Within PET-OMAD-S (machine-learned potential), Ga3Ir3TiHf2Mg3 in Imm2 is found to have a cell volume (Z = 2) of 376.8 Å³. La3Ru2Zn9 in Immm was studied in r²SCAN, where its cell volume equals 527.0 Å³ and its number of atoms in the cell equals 28. Within CHGNet 0.3.0 (machine-learned potential), GaVF6 in R-3 is found to have a cell volume (hexagonal axes) of 310.5 Å³ and a number of formula units Z of 3. Li3MoO6 in Cmc2_1 was studied in r²SCAN, where its cell volume equals 578.0 Å³, its number of atoms in the cell equals 40 and its volume per atom equals 14.45 Å³.